Formula	Space group	Theory	Remark	Result
tetragonal ThSiS	I4/mmm, No. 139	r2SCAN + spin-orbit coupling	The undoped crystal's own electrons and holes change the coefficient by 10 μV/K or more up to 10²¹ per cm³ at 300 K, up to 10²¹ at 600 K and up to 10²¹ at 900 K, and the second set's often at heavier doping and lower temperature too. Those values hang on the overlap, and on giving electrons and holes the same relaxation time. r2SCAN can close a real gap. HSE06 gives these bands no gap	thermoelectric power of the undoped crystal parallel to the a axis at 300 K 53 uV/K; thermoelectric power of the undoped crystal parallel to the a axis at 600 K 63 uV/K; thermoelectric power of the undoped crystal parallel to the a axis at 900 K 49 uV/K; undoped c-axis Seebeck coefficient at 900 K -23 uV/K
tetragonal Y2Ti2O5Se2	I4/mmm, No. 139	r2SCAN + spin-orbit coupling	The undoped crystal's own electrons and holes change the coefficient by 10 μV/K or more up to 10¹⁹ per cm³ at 600 K and up to 10²⁰ at 900 K, and the second set's often at heavier doping and lower temperature too. Those values, of which some even have their sign reversed, hang on the gap, and on giving electrons and holes the same relaxation time. r2SCAN usually makes a gap too narrow. HSE06 gives these bands a gap of 1.13 eV	thermoelectric power of the undoped crystal parallel to the a axis at 300 K 90 uV/K; thermoelectric power of the undoped crystal parallel to the a axis at 600 K -41 uV/K; thermoelectric power of the undoped crystal parallel to the a axis at 900 K -82 uV/K; undoped c-axis Seebeck coefficient at 300 K 1334 uV/K; undoped c-axis Seebeck coefficient at 600 K 742 uV/K; undoped c-axis Seebeck coefficient at 900 K 527 uV/K